Simulation summary

BiSbTe₃ (R3m, No. 160), neutral missing Bi atom, Bi-rich by r2SCAN+rVV10 -> ΔE_f 1.67 eV